{"compound": "ErCoGe", "space_group": "P4/nmm", "system": "double counting: fixed, bands: pbesol, kelvin: 600", "method": "PBEsol+DMFT at 600 K with a fixed double counting", "remark": "4f levels left out", "minimum of the magnetic-ion character at the VBM and at the CBM (DMFT, 0 if gapless or if the gap is set by a wide band) [%]": 0.00, "electronic heat capacity coefficient by DMFT [mJ/(mol K²)]": 14.1}
{"compound": "LiTi₂Te₄", "space_group": "R-3m", "system": "double counting: fixed, bands: pbesol, kelvin: 600", "method": "PBEsol+DMFT at 600 K with a fixed double counting", "minimum of the magnetic-ion character at the VBM and at the CBM (DMFT, 0 if gapless or if the gap is set by a wide band) [%]": 0.00, "electronic heat capacity coefficient by DMFT [mJ/(mol K²)]": 27.3}
{"compound": "RbTiTe₂", "space_group": "R-3m", "system": "double counting: fixed, bands: pbesol, kelvin: 600", "method": "PBEsol+DMFT at 600 K with a fixed double counting", "minimum of the magnetic-ion character at the VBM and at the CBM (DMFT, 0 if gapless or if the gap is set by a wide band) [%]": 0.00, "electronic heat capacity coefficient by DMFT [mJ/(mol K²)]": 29.2}
{"compound": "Hf₂Ni₉Sn", "space_group": "P4/mmm", "system": "double counting: fixed, bands: pbesol, kelvin: 600", "method": "PBEsol+DMFT at 600 K with a fixed double counting", "minimum of the magnetic-ion character at the VBM and at the CBM (DMFT, 0 if gapless or if the gap is set by a wide band) [%]": 0.00, "electronic heat capacity coefficient by DMFT [mJ/(mol K²)]": 5}
{"compound": "Ti₃OsIr", "space_group": "C2/m", "method": "r2SCAN+DMFT at 600 K with a fixed double counting", "minimum of the magnetic-ion character at the VBM and at the CBM (DMFT, 0 if gapless or if the gap is set by a wide band) [%]": 0.00, "electronic heat capacity coefficient by DMFT [mJ/(mol K²)]": 12.5}
{"compound": "Y₃Ni₂Cu₉", "space_group": "Immm", "method": "PBEsol+DMFT at 600 K with a fixed double counting", "minimum of the magnetic-ion character at the VBM and at the CBM (DMFT, 0 if gapless or if the gap is set by a wide band) [%]": 0.00, "electronic heat capacity coefficient by DMFT [mJ/(mol K²)]": 16.0}
{"compound": "Sc₈Ti₁₀N₂₁", "space_group": "Cm", "method": "r2SCAN+DMFT at 600 K with a fixed double counting", "minimum of the magnetic-ion character at the VBM and at the CBM (DMFT, 0 if gapless or if the gap is set by a wide band) [%]": 0.00, "electronic heat capacity coefficient by DMFT [mJ/(mol K²)]": 8}
{"compound": "Ti₈C₂N₃", "space_group": "C2/m", "method": "PBEsol+DMFT at 600 K with a fixed double counting", "minimum of the magnetic-ion character at the VBM and at the CBM (DMFT, 0 if gapless or if the gap is set by a wide band) [%]": 0.00, "electronic heat capacity coefficient by DMFT [mJ/(mol K²)]": 18}
{"compound": "211 MAX phase Ta₂AlC", "measured": "Sommerfeld coefficient = 7.08 mJ/(mol K²) (211 MAX phase, low-temperature heat capacity)", "method": "r2SCAN+DMFT at 600 K with a fixed double counting", "minimum of the magnetic-ion character at the VBM and at the CBM (DMFT, 0 if gapless or if the gap is set by a wide band) [%]": 0.00, "electronic heat capacity coefficient by DMFT [mJ/(mol K²)]": 2.96}
{"compound": "Ta₂Cr₂C₃", "space_group": "C2/m", "method": "r2SCAN+DMFT at 600 K with a fixed double counting", "minimum of the magnetic-ion character at the VBM and at the CBM (DMFT, 0 if gapless or if the gap is set by a wide band) [%]": 0.00, "electronic heat capacity coefficient by DMFT [mJ/(mol K²)]": 10.22}
{"compound": "Ti₃Fe₃GaSi₂", "space_group": "P-62m", "system": "double counting: fixed, bands: pbesol, kelvin: 600", "method": "PBEsol+DMFT at 600 K with a fixed double counting", "minimum of the magnetic-ion character at the VBM and at the CBM (DMFT, 0 if gapless or if the gap is set by a wide band) [%]": 0.00, "electronic heat capacity coefficient by DMFT [mJ/(mol K²)]": 59.4}
{"compound": "HfTi₃", "space_group": "P6/mmm", "system": "double counting: fixed, bands: pbesol, kelvin: 600", "method": "PBEsol+DMFT at 600 K with a fixed double counting", "minimum of the magnetic-ion character at the VBM and at the CBM (DMFT, 0 if gapless or if the gap is set by a wide band) [%]": 0.00, "electronic heat capacity coefficient by DMFT [mJ/(mol K²)]": 9.6}
{"compound": "Co₅Ni₂In₁₁", "space_group": "F222", "system": "double counting: fixed, bands: pbesol, kelvin: 600", "method": "PBEsol+DMFT at 600 K with a fixed double counting", "minimum of the magnetic-ion character at the VBM and at the CBM (DMFT, 0 if gapless or if the gap is set by a wide band) [%]": 0.00, "electronic heat capacity coefficient by DMFT [mJ/(mol K²)]": 110}
{"compound": "VTe3", "space_group": "Cmcm", "method": "r2SCAN+DMFT at 600 K with a fixed double counting", "minimum of the magnetic-ion character at the VBM and at the CBM (DMFT, 0 if gapless or if the gap is set by a wide band) [%]": 0.00, "electronic heat capacity coefficient by DMFT [mJ/(mol K²)]": 6.4}
{"compound": "Ti₂Ta₃B₆", "space_group": "Amm2", "system": "double counting: fixed, bands: pbesol, kelvin: 600", "method": "PBEsol+DMFT at 600 K with a fixed double counting", "minimum of the magnetic-ion character at the VBM and at the CBM (DMFT, 0 if gapless or if the gap is set by a wide band) [%]": 0.00, "electronic heat capacity coefficient by DMFT [mJ/(mol K²)]": 5.20}
{"compound": "SrNi₅Si₃", "space_group": "Cmcm", "system": "double counting: fixed, bands: pbesol, kelvin: 600", "method": "PBEsol+DMFT at 600 K with a fixed double counting", "minimum of the magnetic-ion character at the VBM and at the CBM (DMFT, 0 if gapless or if the gap is set by a wide band) [%]": 0.00, "electronic heat capacity coefficient by DMFT [mJ/(mol K²)]": 11.7}
{"compound": "LaNiSb", "space_group": "P6₃/mmc", "method": "r2SCAN+DMFT at 600 K with a fixed double counting", "minimum of the magnetic-ion character at the VBM and at the CBM (DMFT, 0 if gapless or if the gap is set by a wide band) [%]": 0.00, "electronic heat capacity coefficient by DMFT [mJ/(mol K²)]": 2.73}
{"compound": "Ti6TlSb", "space_group": "Pm-3", "method": "r2SCAN+DMFT at 600 K with a fixed double counting", "minimum of the magnetic-ion character at the VBM and at the CBM (DMFT, 0 if gapless or if the gap is set by a wide band) [%]": 0.00, "electronic heat capacity coefficient by DMFT [mJ/(mol K²)]": 37.68}
{"compound": "C36 TiCo2", "space_group": "P63/mmc", "method": "r2SCAN+DMFT at 600 K with a fixed double counting", "minimum of the magnetic-ion character at the VBM and at the CBM (DMFT, 0 if gapless or if the gap is set by a wide band) [%]": 0.00, "electronic heat capacity coefficient by DMFT [mJ/(mol K²)]": 14.4}
{"compound": "Ti₆CrFe₅N₂", "space_group": "R-3m", "system": "double counting: fixed, bands: pbesol, kelvin: 600", "method": "PBEsol+DMFT at 600 K with a fixed double counting", "minimum of the magnetic-ion character at the VBM and at the CBM (DMFT, 0 if gapless or if the gap is set by a wide band) [%]": 0.00, "electronic heat capacity coefficient by DMFT [mJ/(mol K²)]": 102}
{"compound": "Heusler Cu₂TiIn", "space_group": "Fm-3m", "method": "PBEsol+DMFT at 600 K with a fixed double counting", "minimum of the magnetic-ion character at the VBM and at the CBM (DMFT, 0 if gapless or if the gap is set by a wide band) [%]": 0.00, "electronic heat capacity coefficient by DMFT [mJ/(mol K²)]": 5.56}
{"compound": "cobalt monosilicide (CoSi)", "space_group": "P2₁/c", "measured": "CoSi (B20, P213): Sommerfeld coefficient = 1.1 mJ/(mol K²)", "method": "PBEsol+DMFT at 600 K with a fixed double counting", "minimum of the magnetic-ion character at the VBM and at the CBM (DMFT, 0 if gapless or if the gap is set by a wide band) [%]": 0.00, "electronic heat capacity coefficient by DMFT [mJ/(mol K²)]": 1.6}
{"compound": "Ti₂NbCr₃Ge₃", "space_group": "Amm2", "system": "double counting: fixed, bands: r2scan, kelvin: 600", "method": "r2SCAN+DMFT at 600 K with a fixed double counting", "minimum of the magnetic-ion character at the VBM and at the CBM (DMFT, 0 if gapless or if the gap is set by a wide band) [%]": 0.00, "electronic heat capacity coefficient by DMFT [mJ/(mol K²)]": 81.9}
{"compound": "Hf₃Ni₄As₄", "space_group": "Pm", "method": "PBEsol+DMFT at 600 K with a fixed double counting", "minimum of the magnetic-ion character at the VBM and at the CBM (DMFT, 0 if gapless or if the gap is set by a wide band) [%]": 0.00, "electronic heat capacity coefficient by DMFT [mJ/(mol K²)]": 3.8}
{"compound": "TiTa₂C₃", "space_group": "Immm", "method": "r2SCAN+DMFT at 600 K with a fixed double counting", "minimum of the magnetic-ion character at the VBM and at the CBM (DMFT, 0 if gapless or if the gap is set by a wide band) [%]": 0.00, "electronic heat capacity coefficient by DMFT [mJ/(mol K²)]": 4.14}
{"compound": "Ti₁₀Al₃Sb₃", "space_group": "P-62m", "method": "PBEsol+DMFT at 600 K with a fixed double counting", "minimum of the magnetic-ion character at the VBM and at the CBM (DMFT, 0 if gapless or if the gap is set by a wide band) [%]": 0.00, "electronic heat capacity coefficient by DMFT [mJ/(mol K²)]": 36.3}
{"compound": "YFe₂B₂", "space_group": "I4/mmm", "system": "double counting: fixed, bands: pbesol, kelvin: 600", "method": "PBEsol+DMFT at 600 K with a fixed double counting", "minimum of the magnetic-ion character at the VBM and at the CBM (DMFT, 0 if gapless or if the gap is set by a wide band) [%]": 0.00, "electronic heat capacity coefficient by DMFT [mJ/(mol K²)]": 33.0}
{"compound": "Ti₂TaGe₂", "space_group": "P4/mbm", "method": "r2SCAN+DMFT at 600 K with a fixed double counting", "minimum of the magnetic-ion character at the VBM and at the CBM (DMFT, 0 if gapless or if the gap is set by a wide band) [%]": 0.00, "electronic heat capacity coefficient by DMFT [mJ/(mol K²)]": 5.20}
{"compound": "Ti₃Sn", "space_group": "Pm-3n", "system": "double counting: fixed, bands: pbesol, kelvin: 600", "method": "PBEsol+DMFT at 600 K with a fixed double counting", "minimum of the magnetic-ion character at the VBM and at the CBM (DMFT, 0 if gapless or if the gap is set by a wide band) [%]": 0.00, "electronic heat capacity coefficient by DMFT [mJ/(mol K²)]": 22.0}
{"compound": "Tb₂W₂C₃", "space_group": "C2/m", "method": "PBEsol+DMFT at 600 K with a fixed double counting", "remark": "4f levels left out", "minimum of the magnetic-ion character at the VBM and at the CBM (DMFT, 0 if gapless or if the gap is set by a wide band) [%]": 0.00, "electronic heat capacity coefficient by DMFT [mJ/(mol K²)]": 4.2}
{"compound": "ZrNi₄As₂", "space_group": "P4₂/mnm", "method": "PBEsol+DMFT at 600 K with a fixed double counting", "minimum of the magnetic-ion character at the VBM and at the CBM (DMFT, 0 if gapless or if the gap is set by a wide band) [%]": 0.00, "electronic heat capacity coefficient by DMFT [mJ/(mol K²)]": 22.26}
{"compound": "C54-titanium disilicide (TiSi2)", "system": "double counting: fixed, bands: pbesol, kelvin: 600", "measured": "TiSi2 (face-centred orthorhombic, Fddd): Sommerfeld coefficient = 3.36 mJ/(mol K²) (single crystal, low-temperature heat capacity)", "method": "PBEsol+DMFT at 600 K with a fixed double counting", "minimum of the magnetic-ion character at the VBM and at the CBM (DMFT, 0 if gapless or if the gap is set by a wide band) [%]": 0.00, "electronic heat capacity coefficient by DMFT [mJ/(mol K²)]": 2.94}